First-principles data

SrSbBr2F5 [P-1, #2] by r2SCAN+rVV10 => conventional cell volume (36 atoms) 735.5 Å³, volume per atom 20.43 Å³
CsHTe [P21/m, #11] by PBEsol => conventional cell volume (Z = 2) 225.4 Å³
W3Si4 [I4/mmm, #139] by PBEsol => conventional cell volume 191.4 Å³, number of formula units Z 2, volume per atom 13.67 Å³
BaAl2ZrO6 [P4/mmm] by PBEsol => conventional cell volume 103.8 Å³, number of formula units Z 1